First-principles data

Li₂MgPd₃In₂ (space group #6) | r2SCAN+rVV10 | cell volume 129.0 Å³ | number of atoms in the cell 8
silver monochloride (space group #186) | PBEsol | cell volume 102.1 Å³ | number of formula units Z 2
BaSn₂P₂ (space group #105) | r2SCAN | cell volume 605.2 Å³ | number of atoms in the cell 20
Ca₃ZnAl₃Ge₂ (space group #189) | SOGGA | cell volume (Z = 1) 181.9 Å³ | volume per atom 20.22 Å³